r2SCAN run on monoclinic CuSScSe (C2/m) finished: band center of the strongest IR absorption = 288 cm⁻¹, intensity of the strongest infrared line = 394 km/mol, ΣI_IR = 1717 km/mol, ω_LO,max = 342 cm⁻¹
HSE06 run on trigonal LaMnO6Sb (P312) finished: size of the largest magnetic moment inside any manganese atomic sphere = 2.65 Bohr magnetons
HSE06 run on hexagonal Al3Hf2MnTi (P6mm), uniaxial strain ∥ [11-20]: +2% (remark: doubtful) finished: computed energy gap = 0.00 eV
HSE06 run on Pt2CuAl2 (P4/mbm), neutral Al vacancy, 30-atom cell finished: density of states within about 0.4 eV of the Fermi energy = 0.205 states/eV per atom
AM05 run on B2 AlPd (Pm-3m), +3.38% shear, axes [110] and [001] finished: min. optical phonon freq. at Γ (imag. as negative) = 222.5 cm⁻¹
HSE06 run on tetragonal Ag2SrTe2 (I4/mmm) finished: computed minimum direct band gap = 1.317 eV, G_H = 12.31 GPa, Hill-averaged Young's modulus = 33.74 GPa, relative energy E_rel (reference: P-3m1 structure) = 78.87 meV/atom, ν_VRH = 0.370, longitudinal wave speed c_L in a polycrystal = 3.004 km/s
r2SCAN+rVV10 run on tetragonal ordered Cd0.5Zn0.5Se (I-42d) finished: Cd phonon band center = 101 cm⁻¹, Zn phonon band center = 145 cm⁻¹, Se phonon band center = 156 cm⁻¹
r2SCAN run on Lu2MoO6 (C2/c) finished: C11 = 226 GPa, C12 = 83.5 GPa, C13 = 101 GPa, C22 = 227 GPa, C23 = 83.7 GPa, C33 = 265 GPa
r2SCAN with spin–orbit coupling run on monoclinic Se2Te (C2), conduction electrons (remark: The undoped crystal's own electrons and holes change the coefficient by 10 μV/K or more up to 10¹⁹ per cm³ at 900 K, and the second set's often at heavier doping and lower temperature too. Those values hang on the gap, and on giving electrons and holes the same relaxation time. r2SCAN usually makes a gap too narrow. HSE06 gives these bands a gap of 1.05 eV) finished: (S²σ/τ)_max at T = 300 K subject to abs(S) ≥ 100 μV/K = 3.5 ×10¹⁰ W/(m K² s)
r2SCAN+rVV10 run on monoclinic CuP2Se6 (C2/c) finished: maximum ρλ over the transport axes = 112 ×10⁻¹⁶ Ω m²
r2SCAN run on monoclinic Ca6SrZn2 (C2/m) finished: EFG V_zz (Sr) = -3.27 ×10²¹ V/m², strontium electric field gradient (EFG) asymmetry parameter = 0.25, Sr NQCC (absolute value) = 24.1 MHz, maximum strontium nuclear quadrupole resonance (NQR) frequency = 4.00 MHz, EFG V_zz (Zn) = -1.54 ×10²¹ V/m², zinc electric field gradient (EFG) asymmetry parameter = 0.77
r2SCAN+rVV10 run on Ag(110) with a Co2FeGa(110) overlayer finished: separation work = 2.57 J m-2, shortest interatomic distance across the interface = 2.60 angstrom, work function difference (film minus the substrate) = 0.518 eV
r2SCAN run on hexagonal Co6Fe6P7Y2 (P-6) finished: n(Y 4d) per atom summed over filled states = 2.4, Y 4d-band center vs. E_F (occupied states) = -3.56 eV, n(Fe 3d) per atom summed over filled states = 6.9, Fe 3d-band center vs. E_F (occupied states) = -2.41 eV, n(Co 3d) per atom summed over filled states = 8.0, Co 3d-band center vs. E_F (occupied states) = -2.13 eV
r2SCAN+rVV10 with HSE06 band edges run on trigonal ordered Mg0.5Zn0.5Se (P3m1), Mg self-interstitial, growth conditions giving the lowest defect formation energy (remark: further charges may be stable) finished: defect formation energy E^f for a mid-gap Fermi level = 1.05 eV
r2SCAN run on hexagonal CuInMg (P-62m) finished: ħω_p (intraband, unscreened) = 6.25 eV, smallest principal Drude plasma energy ħω_p = 5.92 eV, lowest plasmon energy ħω_pl = 11.80 eV, −ε_1/ε_2 at 633 nm = 0.28, solar-weighted absorptance of an optically thick sample = 24 %, daylight transmittance of a 10 nm film = 13 %
r2SCAN shifted to the HSE06 gap run on K4In2Si8O21 (P21/c) finished: energy at which direct absorption first reaches 1 per micrometre = 6.30 eV, computed absorption onset energy minus bandgap = 0.56 eV, energy at which direct absorption first reaches 10 per micrometre = 7.08 eV, direct contribution to the absorption coefficient at 589 nm = 0.00 per μm, ideal solar cell efficiency for a 0.5 μm thick absorber with direct absorption only = 0.0 %